* Mg2N4SiSn (space group Pc): MACE-MPA-0 (machine-learned potential) conventional cell volume (16 atoms) 201.6 Å³, volume per atom 12.60 Å³